{"formula": "VCrW", "sg": "I4mm, No. 107", "xc": "GGA-PBEsol", "Debye temperature from elastic wave velocities [K]": 430.4}
{"formula": "HfTaFe4", "sg": "P-3m1, No. 164", "xc": "r²SCAN", "Debye temperature from elastic wave velocities [K]": 397.9}